Computed values

Compound, Space group, Method, Volume-specific absorption cross-section σ_abs/V of a small sphere in H₂O (400–700 nm) [μm²/μm³], Volume-specific absorption cross-section σ_abs/V of a small sphere in H₂O (700–1350 nm) [μm²/μm³]
hexagonal Zn₆Pd₄Sr, "P-6m2, #187", r2SCAN, 28, 1.9